Calculations on Pd5CuAu4 (P4/mmm) with DFT (r2SCAN) yield a density of states at the Fermi level of 0.49 per eV per atom.